{"formula": "Zr5Co2Pt", "sg": "I4/mcm", "xc": "r2SCAN", "cell volume per atom [Å³/atom]": 18.5}